Simulation summary

compound; symmetry; method; result
Cu1 Mg1 P2 Y1; P3m1; HSE06; "unit cell volume 94.86 Å³; number of atoms in the cell 5"
Mo2 O3; R-3c; r²SCAN+U; "cell volume V (hexagonal axes) 361.2 Å³; number of formula units Z 6"
B20 PtAl; P213; EAM (force field); "volume of the unit cell 122.5 Å³; number of atoms in the cell 8"
Ag1 Cs2 Nb1 Se4; Fddd; r2SCAN; "unit cell volume (64 atoms) 2315 Å³; volume per atom 36.17 Å³"
N2 Ti1 Zr1; R-3m; LDA; "unit cell volume (hexagonal axes) 123.9 Å³; number of formula units Z 3"
RuIr3O8; Cmmm; PBE; cell volume (24 atoms) 261.1 Å³
Ta2Ga2N; P63/mmc; r2SCAN; "conventional cell volume 146.8 Å³; number of atoms in the cell 10"
Cr1 Mo1 V2; Immm; r²SCAN+rVV10; volume of the conventional unit cell (Z = 2) 105.2 Å³
Mo3 Pb1; Pm-3n; PET-OMAD-S (machine-learned potential); "cell volume 134.3 Å³; number of atoms in the cell 8; volume per atom 16.79 Å³"
Ca1 Ge1 Ru1; P4/nmm; r2SCAN; "unit cell volume 123.7 Å³; number of atoms in the cell 6"
Ge2 Pb1 Si1; R3m; PET-OMat-S (machine-learned potential); volume of the conventional unit cell (hexagonal axes, Z = 3) 327.7 Å³
MnPdSb; P4/nmm; r2SCAN; "volume of the unit cell 113.2 Å³; number of atoms in the cell 6"
Fe5 Rh1; C2/m; PBEsol; "unit-cell volume 140.3 Å³; number of atoms in the cell 12"
defect-spinel Al2S3; -; HSE06; "volume of the conventional unit cell 1483 Å³; number of formula units Z 16; volume per atom 18.54 Å³"
Hg1 Tl1 Zn10; I41/amd; r2SCAN; "cell volume 806.9 Å³; number of formula units Z 4"
Bi2 Mg1 O6; Pbcn; r2SCAN; "conventional cell volume (36 atoms) 449.3 Å³; volume per atom 12.48 Å³"
S4 Sc2 Zn1; Fd-3m; BEEF-vdW; "unit cell volume (56 atoms) 1183 Å³; volume per atom 21.13 Å³"
Au2 Sc3 Zn1; P4/mmm; r2SCAN; cell volume V (Z = 1) 114.6 Å³
Heusler ZrCu2Al; Fm-3m; PBEsol; volume of the unit cell (Z = 4) 235.5 Å³
Ge1 Ni2 P1 Pr1; P4/nmm; r2SCAN; volume of the conventional unit cell (10 atoms) 160.6 Å³
Cu2 Sn2 Th1; P4/nmm; r2SCAN; "unit cell volume 207.8 Å³; number of formula units Z 2"
Fe1 Ni5; Pmmm; EAM (force field); "unit cell volume 66.06 Å³; number of atoms in the cell 6; volume per atom 11.01 Å³"
CdI2-type TiTe2; -; r2SCAN; conventional cell volume (3 atoms) 86.49 Å³
Hf4 Mg1 N5; I4/m; r²SCAN+rVV10; "conventional cell volume 225.2 Å³; number of formula units Z 2"